C6H18Cl4MnN2 (P21/c) was studied in HSE06 hybrid DFT, where its theoretical band gap equals 5.43 eV.